crystal & space group & system & method & remark & binding energy of a single interstitial S atom [eV] \\
\hline
Hf5CN4 & R-3m, No. 166 & S interstitial (S_{i}) & r2SCAN meta-GGA & with one N atom pushed out of its site, with the framework broken & -4.99 \\